DFT-r2SCAN gives Ca2O7Os2 in Imm2 a net moment of 0.00 μB/formula unit. rSCAN predicts that FeMn3Si4 in R3 has a net moment of 7.03 μB/formula unit. DFT-PBE predicts that Hf2Ru3Sb2 in R3m has a net moment of 0.00 μB/formula unit. DFT-PBEsol predicts that Ti2V in I4/mmm has a net moment of 0.00 μB/formula unit. DFT-r2SCAN predicts that cubic spinel CuO4Rh2 has a net moment of 1.06 μB/formula unit. DFT-PBE predicts that rutile NiF2 in P42/mnm has a net moment of 0.00 μB/formula unit. r²SCAN+rVV10 predicts that Li3CaVN3 in R-3 has a net moment of 0.00 μB/formula unit. DFT-r2SCAN predicts that InMnPd2 in Fm-3m (remark: the magnetic order is undecided) has a net moment of 4.4 μB/formula unit. r²SCAN-L gives O8Pb3SrV2 in Amm2 (remark: another spin order may be lower) a net moment of 1.99 μB/formula unit. r²SCAN+U predicts that CaTiW(PO4)3 in Cc has a net moment of 1.00 μB/formula unit. MS0 gives AgGaMn2Te4 in I-42m a net moment of 0.00 μB/formula unit. rVV10 gives S8TiV2Zr in C2/m (remark: another spin order may be lower) a net moment of 2.01 μB/formula unit. DFT-r2SCAN gives HfW6Zr2 in I41/amd a net moment of 0.00 μB/formula unit. DFT-r2SCAN gives Ge2MnY in Cmcm a net moment of 0.00 μB/formula unit. r²SCAN+rVV10 predicts that Ac3S7U in Cmcm has a net moment of 0.00 μB/formula unit. B3LYP predicts that CuInMn2Te4 in I-42m has a net moment of 0.00 μB/formula unit.